Calculated properties

stannite SnBeCu2S4 was studied in HSE06 with spin-orbit coupling where it matters, at 300 K, where its density-of-states mass of the holes in HSE06 equals 1.18 mₑ.